According to r²SCAN, AlNi$_{9}$Cr$_{2}$ (No. 123) has a width of hyperbolic range of 0.00 eV and a mean interband ε2 from 800 to 2500 nm of 55.

According to r²SCAN, Ca6Au5Ga (Immm) has a width of hyperbolic range of 0.00 eV and a mean interband ε2 from 800 to 2500 nm of 26.